Within r2SCAN + spin-orbit coupling, thallium hafnium selenide (Tl2HfSe3) [P21/m, #11] is found to have a valence spin splitting of 0.00 meV, a valence spin splitting coefficient α of 0.00 eV Å, a conduction spin splitting of 0.00 meV and a conduction spin splitting coefficient α of 0.00 eV Å.
K3Sb4O10(BO3) [P-1] was studied in r2SCAN + spin-orbit coupling, where its valence spin splitting equals 0.00 meV, its valence spin splitting coefficient α equals 0.00 eV Å, its conduction spin splitting equals 0.00 meV and its conduction spin splitting coefficient α equals 0.00 eV Å.
Within r2SCAN + spin-orbit coupling, magnesium scandium gallium sulfide (MgScGaS4) [Pnma, #62] is found to have a valence spin splitting of 0.00 meV, a valence spin splitting coefficient α of 0.00 eV Å, a conduction spin splitting of 0.00 meV and a conduction spin splitting coefficient α of 0.00 eV Å.
Within r2SCAN + spin-orbit coupling, barium titanium oxide (Ba2Ti7O16) [R-3, #148] is found to have a valence spin splitting of 0.00 meV, a valence spin splitting coefficient α of 0.00 eV Å, a conduction spin splitting of 0.00 meV and a conduction spin splitting coefficient α of 0.00 eV Å.
francium silver hydride (FrAgH2) [Fd-3m, #227] was studied in r2SCAN + spin-orbit coupling, where its valence spin splitting equals 0.00 meV, its valence spin splitting coefficient α equals 0.00 eV Å, its conduction spin splitting equals 0.00 meV and its conduction spin splitting coefficient α equals 0.00 eV Å.
TlCdPS4 [P21/m, #11] was studied in r2SCAN + spin-orbit coupling, where its valence spin splitting equals 0.00 meV, its valence spin splitting coefficient α equals 0.00 eV Å, its conduction spin splitting equals 0.00 meV and its conduction spin splitting coefficient α equals 0.00 eV Å.
C10H7N3S2 [P21/m, #11] was studied in r2SCAN + spin-orbit coupling, where its valence spin splitting equals 0.00 meV, its valence spin splitting coefficient α equals 0.00 eV Å, its conduction spin splitting equals 0.00 meV and its conduction spin splitting coefficient α equals 0.00 eV Å.
Ga2O3 [Cmc21] was studied in r2SCAN + spin-orbit coupling, where its valence spin splitting equals 0.00 meV and its conduction spin splitting equals 0.00 meV.
ordered Cs0.5RbK0.5TeO3 [P321, #150] was studied in r2SCAN + spin-orbit coupling, where its valence spin splitting equals 0.00 meV and its conduction spin splitting equals 0.00 meV.
Within r2SCAN + spin-orbit coupling, C10H15Br2Cl3O [P21] is found to have a valence spin splitting of 0.00 meV and a conduction spin splitting of 0.00 meV.
Within r2SCAN + spin-orbit coupling, Lu2Hf2O7 [C2/m] is found to have a valence spin splitting of 0.00 meV, a valence spin splitting coefficient α of 0.00 eV Å, a conduction spin splitting of 0.00 meV and a conduction spin splitting coefficient α of 0.00 eV Å.
In2Se3 [C2/m] was studied in r2SCAN + spin-orbit coupling, where its valence spin splitting equals 0.00 meV, its valence spin splitting coefficient α equals 0.00 eV Å, its conduction spin splitting equals 0.00 meV and its conduction spin splitting coefficient α equals 0.00 eV Å.
sodium cadmium phosphide (Na4CdP2) [R-3m, #166] was studied in r2SCAN + spin-orbit coupling, where its valence spin splitting equals 0.00 meV, its valence spin splitting coefficient α equals 0.00 eV Å, its conduction spin splitting equals 0.00 meV and its conduction spin splitting coefficient α equals 0.00 eV Å.
Within r2SCAN + spin-orbit coupling, CsIO3 [R3m, #160] is found to have a valence spin splitting of 26 meV, a valence spin splitting coefficient α of 0.25 eV Å, a conduction spin splitting of 61 meV and a conduction spin splitting coefficient α of 0.59 eV Å.
Within r2SCAN + spin-orbit coupling, ordered Rb1.5K0.5CdH4 [P-3m1, #164] is found to have a valence spin splitting of 0.00 meV, a valence spin splitting coefficient α of 0.00 eV Å, a conduction spin splitting of 0.00 meV and a conduction spin splitting coefficient α of 0.00 eV Å.
Within r2SCAN + spin-orbit coupling, lithium thallium fluoride (LiTlF4) [I41/a, #88] is found to have a valence spin splitting of 0.00 meV, a valence spin splitting coefficient α of 0.00 eV Å, a conduction spin splitting of 0.00 meV and a conduction spin splitting coefficient α of 0.00 eV Å.